Compound & Symmetry & Functional & ω_min at cell-doubling q-points (r2SCAN, negative if imaginary) [1/cm] & r2SCAN maximum zone-center phonon frequency without the nonanalytic correction [1/cm] & Frequency of the lowest-lying optic mode at the Brillouin-zone centre (r²SCAN, imaginary taken as negative) [1/cm] & r²SCAN mean phonon frequency [1/cm] & Zero-point energy (r2SCAN) [meV/atom] & First phonon band gap edge ratio from r2SCAN (upper/lower, 1 when there is no gap) \\
\hline
monoclinic CuSn2Sb3 & Cc & r2SCAN+rVV10, harmonic & 29 & 214 & 34 & 125 & 23.3 & 1 \\